Simulation summary

rhombohedral InMg₂Pd₄Y (space group R3̄m, rhombohedral)
functional: r2SCAN meta-GGA
partial DOS of Y 4d states at E_F per eV and Y atom: 0.62
partial DOS of Pd 4d states at E_F per eV and Pd atom: 0.19
partial DOS of In 5s states at E_F per eV and In atom: 0.059
partial DOS of In 5p states at E_F per eV and In atom: 0.62

InGaTe (space group P3m1)
functional: r2SCAN+rVV10
partial DOS of In 5s states at E_F per eV and In atom: 0.088
partial DOS of In 5p states at E_F per eV and In atom: 0.27
partial DOS of Ga 4s states at E_F per eV and Ga atom: 0.11
partial DOS of Ga 4p states at E_F per eV and Ga atom: 0.21
partial DOS of Te 5s states at E_F per eV and Te atom: 0.038
partial DOS of Te 5p states at E_F per eV and Te atom: 0.14